Simulation summary

Crystal, Symmetry, Method, Result
CoFe3Al, "Cm, monoclinic", MACE-MPA-0 (machine-learned potential), volume of the conventional unit cell 120.1 Å³; number of atoms in the cell 10; volume per atom 12.01 Å³
GaIn5Pt10, "P2/m, monoclinic", PBEsol, volume of the conventional unit cell 260.8 Å³; number of formula units Z 1
In2Sc6CN, "Fm-3m, cubic", r2SCAN, volume of the conventional unit cell (40 atoms) 727.9 Å³
Mo3Ti, "P4/mmm, tetragonal", revTPSS, volume of the conventional unit cell 61.68 Å³; number of formula units Z 1; volume per atom 15.42 Å³
In2AuPdZr2Mg2, "P-4m2, tetragonal", SevenNet-l3i5 (machine-learned potential), volume of the conventional unit cell 161.4 Å³; number of atoms in the cell 8; volume per atom 20.18 Å³
Zn3PbS4, "R3m, rhombohedral", r2SCAN, "volume of the conventional unit cell (hexagonal axes, Z = 3) 541.7 Å³"
Pd2TeSeS2, "P21, monoclinic", PBEsol, volume of the conventional unit cell (12 atoms) 259.9 Å³
TiCoLi2O4, "C2/m, monoclinic", rigid-ion Morse (force field), volume of the conventional unit cell 149.0 Å³; number of atoms in the cell 16; volume per atom 9.312 Å³
TaFeTe3, "P21/m, monoclinic", r2SCAN+rVV10, volume of the conventional unit cell (10 atoms) 267.6 Å³; volume per atom 26.76 Å³
rutile-type RuO2, -, rVV10, volume of the conventional unit cell (6 atoms) 65.11 Å³
SbAl2B2As5, R3m, r2SCAN, volume of the conventional unit cell (hexagonal axes) 618.0 Å³; number of formula units Z 3
Pb3Sn2Se2Te3, "R-3m, rhombohedral", PET-OMat-S (machine-learned potential), "volume of the conventional unit cell (hexagonal axes, 30 atoms) 966.6 Å³"